Simulation summary

Compound	Symmetry	Functional	Result
tetragonal PON (phosphorus oxynitride)	I4₁/a, tetragonal	DFT (r2SCAN)	mean linear thermal expansion coefficient at 300 K within the full quasi-harmonic approximation (r2SCAN) 5.2 10⁻⁶/K; degree of cancellation of the positive thermal expansivity contribution by negative-γ phonon modes at T = 300 K (r2SCAN meta-GGA) 25 %
monoclinic Zn₃Ta₂O₈	C2/c, monoclinic	DFT (r2SCAN)	mean linear thermal expansion coefficient at 300 K within the full quasi-harmonic approximation (r2SCAN) 6.9 10⁻⁶/K; degree of cancellation of the positive thermal expansivity contribution by negative-γ phonon modes at T = 300 K (r2SCAN meta-GGA) 0.00 %; r2SCAN-calculated strength of the thermoelastic relaxation at 300 K 6.17 parts per thousand
tetragonal ReRuAlSi₂	I4mm, tetragonal	DFT (r2SCAN)	mean linear thermal expansion coefficient at 300 K within the full quasi-harmonic approximation (r2SCAN) 6.9 10⁻⁶/K; degree of cancellation of the positive thermal expansivity contribution by negative-γ phonon modes at T = 300 K (r2SCAN meta-GGA) 0.00 %; lowest linear thermal expansion coefficient in any direction at 300 K (r2SCAN) 6.7 10⁻⁶/K; largest principal thermal expansion coefficient at 300 K calculated with r2SCAN 6.7 10⁻⁶/K